DFT results

Compound; Symmetry; System; Theory; Result
Ni2Pt5Ga; Pbam, orthorhombic; -; r2SCAN; states at Fermi level with spin-orbit coupling 0.67 per eV per atom
Al4N3P; P3m1; at 12 GPa; PBEsol; lowest optical phonon at the zone centre (negative if imaginary) 77.09 cm⁻¹